1. LaRhF6 (space group Fm-3m): r²SCAN lanthanum electric field gradient (V_zz) 0.00 ×10²¹ V/m², rhodium electric field gradient (V_zz) 0.00 ×10²¹ V/m², fluorine electric field gradient (V_zz) 14.7 ×10²¹ V/m², F quadrupolar asymmetry parameter η_Q 0.00
2. CrIn₂RbF₆ (space group Pnnm): r²SCAN+U n(Cr 3d) per atom summed over filled states 3.9, Cr 3d-band center vs. VBM (occupied states) -2.87 eV, n(F 2p) per atom summed over filled states 5.6, F 2p-band center vs. VBM (occupied states) -4.40 eV
3. GaScLi₂Te₄ (space group I4̄): HSE electron band mass 0.57 m_e
4. Al₃ZnZr₂ (space group R3̄m), (022̄1) face: r²SCAN E_vac − E_F 4.03 eV
5. Mg3Al14O24 (space group Cm): r²SCAN largest squared electromechanical coupling factor for thickness-shear vibration 0.2 %, highest transverse thin-film piezoelectric coefficient e_31,f 0.21 C m⁻², maximum energy harvesting figure of merit 0.57 GPa
6. Co₄YB₄ (space group P4₂/n): r²SCAN average atomic basin volume of yttrium from Bader analysis 13.5 Å3, average atomic basin volume of cobalt from Bader analysis 10.6 Å3, average atomic basin volume of boron from Bader analysis 8.6 Å3
7. Au₂LaAs₂ (space group I4/mmm): r²SCAN imaginary part of the dielectric constant due to interband transitions at 3 eV 16, imaginary part of the dielectric constant due to interband transitions at 5 eV 7.2
8. Sn₂Ga₃RhLa₃ (space group P6̄2m): r²SCAN La 5d projected DOS at the Fermi level (states/eV per La atom) 0.54, La 4f projected DOS at the Fermi level (states/eV per La atom) 0.054, Rh 4d projected DOS at the Fermi level (states/eV per Rh atom) 0.57, Ga 4s projected DOS at the Fermi level (states/eV per Ga atom) 0.080, Ga 4p projected DOS at the Fermi level (states/eV per Ga atom) 0.21, Sn 5s projected DOS at the Fermi level (states/eV per Sn atom) 0.037
9. C₂₈H₂₆N₄O₆ (space group P1̄): HSE calculated lowest direct bandgap 3.74 eV, calculated energy gap including spin-orbit interaction 3.31 eV
10. CrFeSr₂AsO₃ (space group P4/nmm): r²SCAN square root of the c-axis mean-square displacement (MSD) of Sr at 298 K 0.074 Å, 298 K rms displacement ⟨u_⊥c²⟩^(1/2) of strontium atoms 0.079 Å, square root of the c-axis mean-square displacement (MSD) of Fe at 298 K 0.086 Å, 298 K rms displacement ⟨u_⊥c²⟩^(1/2) of iron atoms 0.079 Å, square root of the c-axis mean-square displacement (MSD) of Cr at 298 K 0.072 Å, 298 K rms displacement ⟨u_⊥c²⟩^(1/2) of chromium atoms 0.057 Å
11. SmLiS₂ (space group R3̄m): GGA-PBEsol longitudinal acoustic velocity (polycrystalline average) 4.177 km s⁻¹, transverse wave speed c_T in a polycrystalline solid 2.333 km s⁻¹, Debye temperature Θ_D from the average sound velocity 283.1 K
12. Bi₄As₂S₃ (space group P3̄m1): SevenNet-l3i5+D3(BJ) (machine-learned potential) formation energy -0.25 eV atom⁻¹
13. Y5Mg24 (space group I-43m): r²SCAN compression modulus 42 GPa
14. Sc₃C₂ (space group R3̄m): r²SCAN+rVV10 average Sc Bader charge 1.50 e, average C Bader charge -2.24 e
15. HfTlRbSe₃ (space group P2₁/m): HSE calculated 1L band gap 2.10 eV
16. NiMnAs₂ (space group Pmn2₁): r²SCAN DOS at the Fermi level 0.44 per eV per atom
17. Nb₃Cu₁₂SbTe₁₆ (space group I4̄3m): HSEsol calculated energy gap including spin-orbit interaction 0.46 eV, density ρ 6.39 g cm⁻³, E_compound − E_competing phases 46 meV atom⁻¹
18. CuTi₄C₂S (space group P6̄m2): r²SCAN density ρ 5.08 g cm⁻³
19. Al₂Ru₃Si₃ (space group P1̄), Alᵢ, optimal growth conditions for forming the defect: r²SCAN with HSE06 band edges (remark: further charges may be stable) formation energy at the VBM for charge state +3 2.13 eV, formation energy at the VBM for charge state +1 2.96 eV
20. cubic V₂ZrO₇ (space group Pa3̄), Pt_Zr, 1 of 4 replaced: GGA-PBEsol substitution energy E_sub 9.56 eV
21. alpha-AlAsO₄: r²SCAN average atomic basin volume of aluminum from Bader analysis 3.6 Å3, average atomic basin volume of arsenic from Bader analysis 7.3 Å3, average atomic basin volume of oxygen from Bader analysis 17.9 Å3
22. ZnCu₂TeO₆ (space group C2/c): r²SCAN C11 177 GPa, C12 103 GPa, C13 90.4 GPa, C22 160 GPa, C23 135 GPa, C33 259 GPa
23. Ca2InSbO6 (space group C2/m), +1.6% biaxial strain in the (100) plane: GGA-PBEsol (remark: without LO-TO splitting) ω_max(Γ) 689 cm⁻¹
24. SnPbS₂ (space group Pmc2₁): HSE06+D3 magnetization M 0.00 μ_B/atom